With r2SCAN, we obtain for the Ba3Ag4Ga4(103) surface (space group Immm) a surface energy of 0.6 J/m².
Calculations on the (111) surface of LiNiH3 (space group Pm-3m) (ending in half a plane of Ni over LiH3) with r2SCAN yield a surface energy of 1.3 J/m².
Calculations on the (311) surface of V3Ni2Si (space group Fd-3m) (no spin) with PBEsol yield a surface energy of 2.6 J/m².
Calculations on the Ca3Pd2In3Ge(10-10) surface (space group P-62m) (6.6 Å thick film) with r2SCAN yield a surface energy of 0.9 J/m².
With r2SCAN, we obtain for the Mo2B(010) surface (space group Fddd) a surface energy of 3.1 J/m².
Calculations on the ScP3O9(130) surface (space group Cc) with r2SCAN (remark: may be polar) yield a surface energy of 1.2 J/m².
With r²SCAN+U, we obtain for the K2FeAlO4(111) surface (space group C2221) (remark: may be polar) a surface energy of 1.0 J/m².
Calculations on the K2Be2Si3O9(100) surface (space group P21/c) with r2SCAN yield a surface energy of 0.4 J/m².